Computed values

Task: estimate the r2SCAN+rVV10 result for PbSn2As3 (space group C2/m).
Answer: atomic volume 28.5 Å³/atom